Computed values

Calculations on GaSe3 (space group P-1) with HSE yield a calculated band gap of 2.38 eV.
With r²SCAN, we obtain for TcNb2Ba4O12 (space group R3m) a magnetisation μ0M of 0.043 T.
With r²SCAN, we obtain for TiCaGeO5 (space group C2/c) an energy separation ΔE to the next valence band of 0.00 eV.
With r²SCAN, we obtain for B20 RuGe a magnetic moment per atom of 0.00 μ_B/atom.
With r2SCAN+SOC, we obtain for electrons in BN (space group Fmm2) a Seebeck coefficient (1e+18 cm⁻³ doping, 900 K) of -595 uV/K, a Seebeck coefficient (1e+19 cm⁻³ doping, 900 K) of -397 uV/K, a Seebeck coefficient (1e+20 cm⁻³ doping, 900 K) of -208 uV/K and a Seebeck coefficient (1e+21 cm⁻³ doping, 900 K) of -72 uV/K.
Calculations on MnSr2Cl6 (space group P21/c) with r2SCAN+U+rVV10 yield a strontium electric field gradient (Vzz) of -3.09 ×10²¹ V/m², an EFG asymmetry parameter η at the Sr site of 0.28, a magnitude of the Sr quadrupole coupling constant of 22.8 MHz, a maximum strontium nuclear quadrupole resonance (NQR) frequency of 3.77 MHz, a manganese electric field gradient (Vzz) of -2.05 ×10²¹ V/m² and an EFG asymmetry parameter η at the Mn site of 0.95.
Calculations on InICl2 (space group P-1) with r²SCAN yield a r2SCAN gap without SOC of 2.96 eV.
With PET-OMAD-S (machine-learned potential), we obtain for AlZnLiSc (space group F-43m) a bulk modulus of 68 GPa.
Calculations on InCaN (space group P4/nmm) with HSE yield a calculated band gap of 0.00 eV.
Calculations on HfScYSe5 (space group P21/c) with r2SCAN+rVV10 yield an average volume per atom of 22.1 Å³/atom.
With r²SCAN, we obtain for HgSb2O6 (space group P-31m) a modulus of rigidity of 34 GPa and a modulus of elasticity in tension of 94 GPa.
Calculations on BAs (space group R-3m) with r2SCAN+D3(BJ) yield a calculated direct band gap of 2.375 eV. Experimentally, BAs (F-43m) has a smallest direct gap of 4.12 eV (298 K, ellipsometry).